Calculated properties

## C40H24CuN6O6 [P-1]
r2SCAN+rVV10 results
mh* (22° from a*): 1.5 m_0
hole mass along an axis tilted 12° from [011]: 23 m_0
hole mass along an axis tilted 21° from [01−1]: 50 m_0

## SrBiO(BO3) [C2/m]
r2SCAN meta-GGA results
b-axis hole effective mass: 1.4 m_0
hole mass along an axis tilted 25° from [10−1]: 13 m_0

## Er2S3 [P21/m]
r2SCAN meta-GGA results
hole effective mass along [10−1]: 0.34 m_0
b-axis hole effective mass: 1.9 m_0
hole mass along an axis tilted 2° from [101]: 2.3 m_0

## trigonal LaInIrO6 [P-31c, No. 163]
r2SCAN meta-GGA results
ab-plane hole mass: 2.5 m_0
m*h,∥c: 4.0 m_0